## Mg₄SnTe₂Se₃ in Cm, monoclinic
DFT-HSE06 results
unit-cell volume (Z = 2): 608.4 Å³

## CaMg30TiO32 in P4/mmm
r²SCAN+U results
unit-cell volume: 609.3 Å³
number of formula units Z: 1

## Co₂Pt₂PdNi in P4mm, tetragonal
PET-OMat-S (machine-learned potential) results
unit-cell volume (Z = 1): 80.09 Å³

## Rb₂CaSnO₄ in P2/m, monoclinic
DFT-PBEsol results
unit-cell volume: 126.2 Å³
number of formula units Z: 1

## CrIr₂V₃O₁₂ in Imma, orthorhombic
r²SCAN+U results
unit-cell volume: 979.2 Å³
number of formula units Z: 4
volume per atom: 13.60 Å³

## Pt₇Pb in Fm-3m, cubic
OFR2 results
unit-cell volume (32 atoms): 511.5 Å³

## NbCdCl₄ in C2/m, monoclinic
HSE06+D3(BJ) results
unit-cell volume: 300.9 Å³
number of atoms in the cell: 12

## silver phosphate in P-43n, cubic
DFT-PBE results
unit-cell volume (16 atoms): 226.9 Å³

## GeSe in Pm-3m
rSCAN results
unit-cell volume (2 atoms): 41.36 Å³

## MgCd₄HgSe₆ in Cm, monoclinic
DFT-r2SCAN results
unit-cell volume (Z = 2): 686.0 Å³
volume per atom: 28.59 Å³

## ScHf2Zn3 in P4/mmm
DFT-PBEsol results
unit-cell volume (6 atoms): 104.8 Å³

## Ru2PtCuAl2 in P4/mmm
DFT-PBEsol results
unit-cell volume: 79.48 Å³
number of formula units Z: 1

## SnSi2 in P6/mmm
PW91 results
unit-cell volume (Z = 1): 61.83 Å³

## SrNiCl₆ in R-3, rhombohedral
PET-OMAD-S (machine-learned potential) results
unit-cell volume (hexagonal axes): 561.4 Å³
number of atoms in the cell: 24

## CrTaSe₅ in P2₁/m, monoclinic
r²SCAN+rVV10 results
unit-cell volume: 302.0 Å³
number of atoms in the cell: 14

## Pb₂ZrNbO₆ in Fm-3m, cubic
DFT-PBEsol results
unit-cell volume (Z = 4): 547.7 Å³

## Sb₄O₄SeS in Pm, monoclinic
SCAN+rVV10 results
unit-cell volume: 219.2 Å³
number of atoms in the cell: 10
volume per atom: 21.92 Å³

## LiRhS₂ in R-3m, rhombohedral
DFT-r2SCAN results
unit-cell volume (hexagonal axes): 189.5 Å³
number of atoms in the cell: 12
volume per atom: 15.79 Å³

## LaCoNiAs₂ in F222, orthorhombic
DFT-r2SCAN results
remark: doubtful: it relaxed to a cell whose proportions differ from the given one's by over 8%
unit-cell volume: 354.3 Å³
number of formula units Z: 4

## CoNiCu in P3m1, trigonal
MACE-MPA-0 (machine-learned potential) results
unit-cell volume (Z = 1): 33.77 Å³

## face-centered cubic niobium
DFT-PBE results
unit-cell volume (4 atoms): 74.98 Å³
volume per atom: 18.75 Å³

## Zr₉Mo₄Ru in P6₃/mmc, hexagonal
DFT-r2SCAN results
unit-cell volume: 572.3 Å³
number of formula units Z: 2

## Ti₄CN₃ in Pmmm, orthorhombic
GFN1-xTB (tight binding) results
unit-cell volume (Z = 1): 74.95 Å³

## h-boron nitride
GFN1-xTB (tight binding) results
unit-cell volume: 36.76 Å³
number of atoms in the cell: 4